[r2SCAN meta-GGA] ScZn2Ge (space group P4/mmm): unit cell volume = 65.28 Å³, number of formula units Z = 1
[GFN1-xTB (tight binding)] NbS2 (space group R-3m): unit cell volume (hexagonal axes, Z = 3) = 144.6 Å³